{"formula": "CsRh2As2", "sg": "I4/mmm, tetragonal", "xc": "DFT (r2SCAN)", "lowest intraband plasma frequency over all polarization directions [eV]": 1.35, "maximum directional plasma frequency ωp,max [eV]": 3.91, "√⟨v_F²⟩ [10⁵ m/s]": 5.88, "product of bulk resistivity and electron mean free path [10⁻¹⁶ Ω m²]": 27.3, "best-axis ρλ product [10⁻¹⁶ Ω m²]": 19.3, "resistivity scaling figure of merit ρ0 × λ (worst axis) [10⁻¹⁶ Ω m²]": 159.6}
{"formula": "Nb2CAs MAX phase", "sg": "P63/mmc, hexagonal", "xc": "DFT (r2SCAN)", "lowest intraband plasma frequency over all polarization directions [eV]": 4.81, "maximum directional plasma frequency ωp,max [eV]": 5.80, "√⟨v_F²⟩ [10⁵ m/s]": 6.71, "product of bulk resistivity and electron mean free path [10⁻¹⁶ Ω m²]": 12.7, "best-axis ρλ product [10⁻¹⁶ Ω m²]": 10.7, "resistivity scaling figure of merit ρ0 × λ (worst axis) [10⁻¹⁶ Ω m²]": 14.1}
{"formula": "CsIn4As2", "sg": "I4/mmm, tetragonal", "xc": "DFT (r2SCAN)", "lowest intraband plasma frequency over all polarization directions [eV]": 2.28, "maximum directional plasma frequency ωp,max [eV]": 2.45, "√⟨v_F²⟩ [10⁵ m/s]": 4.46, "product of bulk resistivity and electron mean free path [10⁻¹⁶ Ω m²]": 40.9, "best-axis ρλ product [10⁻¹⁶ Ω m²]": 38.3, "resistivity scaling figure of merit ρ0 × λ (worst axis) [10⁻¹⁶ Ω m²]": 47.3}
{"formula": "Cs2Au", "sg": "Cmcm, orthorhombic", "xc": "DFT (r2SCAN)", "lowest intraband plasma frequency over all polarization directions [eV]": 1.46, "maximum directional plasma frequency ωp,max [eV]": 2.29, "√⟨v_F²⟩ [10⁵ m/s]": 3.82, "product of bulk resistivity and electron mean free path [10⁻¹⁶ Ω m²]": 50.6, "best-axis ρλ product [10⁻¹⁶ Ω m²]": 39.8, "resistivity scaling figure of merit ρ0 × λ (worst axis) [10⁻¹⁶ Ω m²]": 84.0}
{"formula": "NaMoO3", "sg": "Pnma, orthorhombic", "xc": "DFT (r2SCAN)", "lowest intraband plasma frequency over all polarization directions [eV]": 5.14, "maximum directional plasma frequency ωp,max [eV]": 5.23, "√⟨v_F²⟩ [10⁵ m/s]": 7.37, "product of bulk resistivity and electron mean free path [10⁻¹⁶ Ω m²]": 13.5, "best-axis ρλ product [10⁻¹⁶ Ω m²]": 13.3, "resistivity scaling figure of merit ρ0 × λ (worst axis) [10⁻¹⁶ Ω m²]": 13.7}
{"formula": "Ta2RuPd2", "sg": "Immm, orthorhombic", "xc": "DFT-PBE", "lowest intraband plasma frequency over all polarization directions [eV]": 3.21, "maximum directional plasma frequency ωp,max [eV]": 5.25, "√⟨v_F²⟩ [10⁵ m/s]": 4.04, "product of bulk resistivity and electron mean free path [10⁻¹⁶ Ω m²]": 10.1, "best-axis ρλ product [10⁻¹⁶ Ω m²]": 7.9, "resistivity scaling figure of merit ρ0 × λ (worst axis) [10⁻¹⁶ Ω m²]": 20.6}
{"formula": "BaZnSi", "sg": "P63/mmc, hexagonal", "xc": "DFT (r2SCAN)", "lowest intraband plasma frequency over all polarization directions [eV]": 1.24, "maximum directional plasma frequency ωp,max [eV]": 2.36, "√⟨v_F²⟩ [10⁵ m/s]": 4.60, "product of bulk resistivity and electron mean free path [10⁻¹⁶ Ω m²]": 55.5, "best-axis ρλ product [10⁻¹⁶ Ω m²]": 43.1, "resistivity scaling figure of merit ρ0 × λ (worst axis) [10⁻¹⁶ Ω m²]": 130.7}
{"formula": "Ta3NiSe", "sg": "P4/nmm, tetragonal", "xc": "r2SCAN+rVV10", "lowest intraband plasma frequency over all polarization directions [eV]": 1.07, "maximum directional plasma frequency ωp,max [eV]": 3.90, "√⟨v_F²⟩ [10⁵ m/s]": 3.72, "product of bulk resistivity and electron mean free path [10⁻¹⁶ Ω m²]": 18.5, "best-axis ρλ product [10⁻¹⁶ Ω m²]": 12.9, "resistivity scaling figure of merit ρ0 × λ (worst axis) [10⁻¹⁶ Ω m²]": 152.1}
{"formula": "CaNiH3", "sg": "Pm-3m", "xc": "DFT (r2SCAN)", "lowest intraband plasma frequency over all polarization directions [eV]": 5.26, "maximum directional plasma frequency ωp,max [eV]": 5.26, "√⟨v_F²⟩ [10⁵ m/s]": 7.45, "product of bulk resistivity and electron mean free path [10⁻¹⁶ Ω m²]": 13.3, "best-axis ρλ product [10⁻¹⁶ Ω m²]": 13.3, "resistivity scaling figure of merit ρ0 × λ (worst axis) [10⁻¹⁶ Ω m²]": 13.3}
{"formula": "RhTa2Se5", "sg": "Cmcm, orthorhombic", "xc": "DFT-PBE", "lowest intraband plasma frequency over all polarization directions [eV]": 0.25, "maximum directional plasma frequency ωp,max [eV]": 1.68, "√⟨v_F²⟩ [10⁵ m/s]": 1.59, "product of bulk resistivity and electron mean free path [10⁻¹⁶ Ω m²]": 79.2, "best-axis ρλ product [10⁻¹⁶ Ω m²]": 32.6, "resistivity scaling figure of merit ρ0 × λ (worst axis) [10⁻¹⁶ Ω m²]": 910.9}
{"formula": "Ni3CdSnS2", "sg": "R-3m, rhombohedral", "xc": "DFT (r2SCAN)", "lowest intraband plasma frequency over all polarization directions [eV]": 1.37, "maximum directional plasma frequency ωp,max [eV]": 2.57, "√⟨v_F²⟩ [10⁵ m/s]": 2.67, "product of bulk resistivity and electron mean free path [10⁻¹⁶ Ω m²]": 30.4, "best-axis ρλ product [10⁻¹⁶ Ω m²]": 23.7, "resistivity scaling figure of merit ρ0 × λ (worst axis) [10⁻¹⁶ Ω m²]": 71.1}
{"formula": "Lu2SbO2", "sg": "I4/mmm", "xc": "r2SCAN+rVV10", "lowest intraband plasma frequency over all polarization directions [eV]": 0.36, "maximum directional plasma frequency ωp,max [eV]": 6.18, "√⟨v_F²⟩ [10⁵ m/s]": 12.36, "product of bulk resistivity and electron mean free path [10⁻¹⁶ Ω m²]": 23.8, "best-axis ρλ product [10⁻¹⁶ Ω m²]": 15.9, "majority-minus-minority spin polarisation of the current [%]": 0.0}
{"formula": "Hf3Os2IrGe3", "sg": "Ima2, orthorhombic", "xc": "DFT (r2SCAN)", "lowest intraband plasma frequency over all polarization directions [eV]": 1.45, "maximum directional plasma frequency ωp,max [eV]": 3.81, "√⟨v_F²⟩ [10⁵ m/s]": 3.80, "product of bulk resistivity and electron mean free path [10⁻¹⁶ Ω m²]": 32.0, "best-axis ρλ product [10⁻¹⁶ Ω m²]": 15.0, "resistivity scaling figure of merit ρ0 × λ (worst axis) [10⁻¹⁶ Ω m²]": 74.8}
{"formula": "Lu2IrPt", "sg": "P4/mmm, tetragonal", "xc": "DFT (r2SCAN)", "lowest intraband plasma frequency over all polarization directions [eV]": 5.07, "maximum directional plasma frequency ωp,max [eV]": 7.13, "√⟨v_F²⟩ [10⁵ m/s]": 8.18, "product of bulk resistivity and electron mean free path [10⁻¹⁶ Ω m²]": 10.6, "best-axis ρλ product [10⁻¹⁶ Ω m²]": 9.0, "resistivity scaling figure of merit ρ0 × λ (worst axis) [10⁻¹⁶ Ω m²]": 15.7}
{"formula": "CaIrB2", "sg": "Pnma", "xc": "DFT-PBEsol", "lowest intraband plasma frequency over all polarization directions [eV]": 2.29, "maximum directional plasma frequency ωp,max [eV]": 3.27, "√⟨v_F²⟩ [10⁵ m/s]": 2.20, "product of bulk resistivity and electron mean free path [10⁻¹⁶ Ω m²]": 15.5, "best-axis ρλ product [10⁻¹⁶ Ω m²]": 11.7, "resistivity scaling figure of merit ρ0 × λ (worst axis) [10⁻¹⁶ Ω m²]": 21.7}
{"formula": "CaTc2P2", "sg": "I4/mmm, tetragonal", "xc": "DFT-PBEsol", "lowest intraband plasma frequency over all polarization directions [eV]": 2.26, "maximum directional plasma frequency ωp,max [eV]": 4.55, "√⟨v_F²⟩ [10⁵ m/s]": 3.79, "product of bulk resistivity and electron mean free path [10⁻¹⁶ Ω m²]": 12.9, "best-axis ρλ product [10⁻¹⁶ Ω m²]": 9.7, "resistivity scaling figure of merit ρ0 × λ (worst axis) [10⁻¹⁶ Ω m²]": 37.0}